Calculated properties

* AgZn3InS5 (P1): DFT (PBEsol) cell volume V 418.7 Å³, number of formula units Z 2, volume per atom 20.93 Å³
* Ca4EuO(BO3)3 (Cm): DFT (r2SCAN) unit cell volume (36 atoms) 451.8 Å³
* MgGa2GeN4 (Pmm2): PBEsol+D3 unit cell volume (Z = 1) 93.38 Å³
* GeSi7 (P-4m2): Tersoff (force field) cell volume V 162.7 Å³, number of formula units Z 1, volume per atom 20.34 Å³
* LaSmGd2Cu2TiO10 (P21): r2SCAN+U volume of the conventional unit cell 425.0 Å³, number of atoms in the cell 34
* Sn6CSi3 (R3m): DFT (r2SCAN) (remark: doubtful: this method may have relaxed the cell to another structure than the given one) cell volume (hexagonal axes, Z = 3) 801.2 Å³
* In2GaBN4 (P3m1): DFT (PBEsol) unit-cell volume (Z = 1) 96.08 Å³
* Cd2Ge3 (C2/m): DFT (r2SCAN) cell volume (10 atoms) 208.6 Å³
* K2PdBr4 (I4/mmm): r2SCAN+rVV10 volume of the conventional unit cell (Z = 2) 429.0 Å³
* AlSb: DFT (PBE) unit cell volume 242.1 Å³, number of atoms in the cell 8
* Ba3CaSi8 (R32): MACE-MPA-0 (machine-learned potential) conventional cell volume (hexagonal axes) 879.3 Å³, number of atoms in the cell 36
* AuAl (P213): hybrid DFT (HSE06) unit cell volume 132.6 Å³, number of atoms in the cell 8
* Ni3Cu5 (P2/m): revPBE unit cell volume (Z = 1) 93.95 Å³
* Zn3Se2Te (C222): Stillinger-Weber (force field) volume of the conventional unit cell (Z = 4) 594.1 Å³, volume per atom 24.75 Å³
* ZrAuGa (P-6m2): hybrid DFT (HSE06) unit cell volume 110.8 Å³, number of formula units Z 2
* Pr3Th5As8 (R-3m): r2SCAN+rVV10 volume of the conventional unit cell (hexagonal axes) 1308 Å³, number of atoms in the cell 48
* MgBeZn2Se4 (Fmm2): MACE-MPA-0 (machine-learned potential) cell volume V (32 atoms) 728.3 Å³, volume per atom 22.76 Å³
* Sr2ZrTiO6 (P4/mmm): rigid-ion Morse (force field) conventional cell volume 133.2 Å³, number of atoms in the cell 10
* ScIn3AlN5 (R3m): DFT (PBEsol) unit cell volume (hexagonal axes) 426.4 Å³, number of atoms in the cell 30
* Zr3PdAu5Al3 (Imm2): PET-OMat-S (machine-learned potential) unit cell volume 434.5 Å³, number of formula units Z 2, volume per atom 18.10 Å³
* Ti4GaGeN2 (P-6m2): PET-OMAD-S (machine-learned potential) unit cell volume (8 atoms) 100.4 Å³
* MoVS3Se (Cm): r2SCAN+D3(BJ)+SOC conventional cell volume 435.2 Å³, number of formula units Z 4
* Y2Ru2SnC (Immm): DFT (PBEsol) unit-cell volume (12 atoms) 236.6 Å³, volume per atom 19.72 Å³
* Li3Mn3Sn2 (Pn-3m): DFT (r2SCAN) unit-cell volume (Z = 2) 275.4 Å³